First-principles data

compound, symmetry, case, method, remark, result
GaHf₃N₂ (101̄0) surface, P6₃/mmc, -, DFT (r2SCAN), -, r2SCAN molecular adsorption energy of N₂ -1.00 eV
ZnSnBi2, R3m, -, DFT (r2SCAN), -, DOS near E_F (about ±0.2 eV) 0.133 states/eV per atom
InAs/In0.625Al0.375Sb on InAs0.8Sb0.2(001), -, -, HSE06 + spin-orbit coupling, -, conduction band offset (In₀.₆₂₅Al₀.₃₇₅Sb relative to InAs) 1.19 eV; valence band offset (InAs relative to In₀.₆₂₅Al₀.₃₇₅Sb) -0.523 eV; computed band gap of InAs 0.161 eV; computed band gap of In₀.₆₂₅Al₀.₃₇₅Sb 0.823 eV
WCl₆, R3̄, "+2.25% shear, axes [11̄00] and [112̄0]", HSE06+D3, doubtful, CBM effective mass 1.35 m₀
Zr4CO3, Pm-3m, -, hybrid DFT (HSE06), -, DOS near E_F (about ±0.4 eV) 0.346 states/eV per atom; G_H 109.4 GPa; Hill-averaged Young's modulus 284.3 GPa; maximum zone-centre phonon frequency ω_max of the modelled cell 560.4 cm-1; Hill-averaged Poisson ratio 0.300; polycrystalline P-wave velocity 7.221 km/s
Ba₂InO₃I, P4/nmm, -, hybrid DFT (HSE06), -, computed minimum direct band gap 2.92 eV
SrZr₄(PO₄)₆, R3̄, zirconium self-interstitial, DD-RSH-CAM, further charges may be stable, donor level (+/0) above E_v 7.71 eV; donor level (+/0) below E_c 1.33 eV
ordered SrMgSi₀.₅Ge₀.₅, P4mm, "-2.25% uniaxial deformation along [110], cell otherwise fixed", PET-OMAD-S (machine-learned potential), -, lowest optical phonon frequency at Γ (imaginary shown as negative) 94.65 cm-1
FeB₄O₇, P2₁/m, at T = 300 K, r²SCAN+U, -, 50% thermal conductivity accumulation frequency at 100 nm grain size 165 cm-1; 90% thermal conductivity accumulation frequency at 100 nm grain size 543 cm-1
IrAuSb₄, P2₁/c, -, hybrid DFT (HSE06), -, computed band gap with SOC 0.00 eV
Pd₂AuAgSn₄, P3̄m1, -, HSE12, -, DOS near E_F (about ±0.2 eV) 0.276 states/eV per atom
ThCr2Ge2, I4/mmm, "(103) surface, ending in Cr over Ge", DFT (r2SCAN), -, surface formation energy 1.31 J/m^2
MgSb₂F₁₂, C2, -, r²SCAN+rVV10 and r²SCAN, -, Raman shift Δν̃ of the most intense peak 624 cm-1; integrated intensity of the strongest Raman line as a percentage of the total 36; Raman scattering efficiency of the most intense mode 50 ×10⁻⁹ per cm per sr; differential Raman cross section per unit volume summed over all lines 140 ×10⁻⁹ per cm per sr; orientationally averaged clamped-ion permittivity 2.12
SrMgPt₂Ga₂, P3̄m1, -, DFT (r2SCAN), -, principal EFG component V_zz at the Sr site -4.60 ×10²¹ V/m²; asymmetry parameter η of the Sr EFG tensor 0.00; abs(C_Q) for Sr 33.9 MHz; highest Sr NQR frequency 5.66 MHz; principal EFG component V_zz at the Mg site 0.94 ×10²¹ V/m²; asymmetry parameter η of the Mg EFG tensor 0.00
PaBC, Cmcm, -, DFT (r2SCAN), -, E_form -0.72 eV per atom
Al0.125Ga0.875As0.5625Sb0.4375/In0.75Al0.25As on InP(001), -, -, HSE06 + spin-orbit coupling, -, conduction band offset (In₀.₇₅Al₀.₂₅As relative to Al₀.₁₂₅Ga₀.₈₇₅As₀.₅₆₂₅Sb₀.₄₃₇₅) -0.337 eV; valence band offset (Al₀.₁₂₅Ga₀.₈₇₅As₀.₅₆₂₅Sb₀.₄₃₇₅ relative to In₀.₇₅Al₀.₂₅As) 0.372 eV; computed band gap of Al₀.₁₂₅Ga₀.₈₇₅As₀.₅₆₂₅Sb₀.₄₃₇₅ 0.843 eV; computed band gap of In₀.₇₅Al₀.₂₅As 0.878 eV